Simulation summary

We ran r²SCAN on triclinic Ba2O7V2 (P-1) and found that its formation energy is -3.0 eV per atom.

When triclinic NbSe10V3 (P1) is calculated with DFT-LDA (remark: doubtful: it includes the strain energy of another functional's geometry), the formation energy is -0.5 eV per atom.